{"compound": "InCuPb2O3S", "space_group": "P4/nmm, no. 129", "method": "PBEsol", "cell volume [Å³]": 255.4, "number of atoms in the cell": 16}
{"compound": "PtHfSi", "space_group": "F-43m, no. 216", "method": "revTPSS", "unit cell volume [Å³]": 220.2, "number of atoms in the cell": 12}
{"compound": "AlGa2BN4", "space_group": "R3m, no. 160", "method": "rMS-RPBEl", "cell volume V (hexagonal axes, Z = 3) [Å³]": 238.2}
{"compound": "HgCdCs4Br2", "space_group": "Amm2, no. 38", "method": "PBEsol", "cell volume [Å³]": 787.0, "number of formula units Z": 2}
{"compound": "Fe3ReSi4", "space_group": "Im-3m, no. 229", "method": "r2SCAN", "conventional cell volume [Å³]": 176.8, "number of formula units Z": 2}
{"compound": "BiPt2SbAs2", "space_group": "P21, no. 4", "method": "r2SCAN", "cell volume [Å³]": 253.2, "number of atoms in the cell": 12, "volume per atom [Å³]": 21.10}
{"compound": "PbMgIn2", "space_group": "P63/mmc, no. 194", "method": "MACE-MPA-0 (machine-learned potential)", "cell volume (8 atoms) [Å³]": 236.3}
{"compound": "LaGeSn", "space_group": "I-4m2", "method": "PET-OMat-S (machine-learned potential)", "unit cell volume [Å³]": 333.0, "number of atoms in the cell": 12}
{"compound": "body-centered tetragonal indium", "method": "PBEsol", "volume of the conventional unit cell (2 atoms) [Å³]": 50.95, "volume per atom [Å³]": 25.48}
{"compound": "AuHgBa2As2", "space_group": "P-6m2, no. 187", "method": "HSE06", "volume of the conventional unit cell (Z = 1) [Å³]": 174.1}
{"compound": "AlAgSc", "space_group": "Amm2, no. 38", "method": "r²SCAN+rVV10", "volume of the conventional unit cell (Z = 2) [Å³]": 111.6}
{"compound": "AlGaSb2", "space_group": "P-4m2, no. 115", "method": "PBEsol", "volume of the conventional unit cell (4 atoms) [Å³]": 115.9}